r2SCAN+rVV10+SOC run on AuIn₂Cl₃ (No. 164) finished: unit-cell volume = 161.4 Å³, number of atoms in the cell = 6, volume per atom = 26.90 Å³
DFT-r2SCAN run on UThO₂N₂ (No. 166) finished: conventional cell volume (hexagonal axes, Z = 3) = 245.3 Å³
DFT-PBEsol run on Cs2TcF6 (P-3m1) finished: unit cell volume (9 atoms) = 164.7 Å³
DFT-PBEsol run on ZrBaO₃ (No. 194) finished: volume of the conventional unit cell (Z = 6) = 455.3 Å³
DFT-r2SCAN run on Cu₃Pd₁₂Rh (No. 123) finished: cell volume (16 atoms) = 228.8 Å³
MACE-MPA-0 (machine-learned potential) run on rutile SnO2 (P42/mnm) finished: unit cell volume = 75.20 Å³, number of formula units Z = 2
DFT-PBE run on Ga₃PSb₂ (No. 119) finished: volume of the unit cell = 327.4 Å³, number of formula units Z = 2, volume per atom = 27.29 Å³
DFT-PBEsol run on Pd₄GeSi (No. 187) finished: volume of the unit cell = 85.41 Å³, number of formula units Z = 1, volume per atom = 14.23 Å³
AM05 run on InNaS₂ (No. 166) finished: unit-cell volume (hexagonal axes) = 255.6 Å³, number of atoms in the cell = 12
DFT-r2SCAN run on Mo₂Ge₃ (No. 12) finished: unit cell volume = 153.3 Å³, number of formula units Z = 2, volume per atom = 15.33 Å³
PET-OMat-S (machine-learned potential) run on Fe7InN2 (Fm-3m) finished: cell volume V (Z = 4) = 453.1 Å³
DFT-PBEsol run on C15 HfZn2 (Fd-3m) finished: unit cell volume (Z = 8) = 378.3 Å³